{"formula": "ZnRb₃Cl₆", "sg": "Cmc2₁, orthorhombic", "xc": "r²SCAN+rVV10", "energy above hull [meV/atom]": 97, "cohesive energy [eV/atom]": 2.99, "states at Fermi level [per eV per atom]": 0.06, "unenhanced Sommerfeld coefficient [mJ/(mol K²)]": 1.3, "density [g/cm³]": 2.65}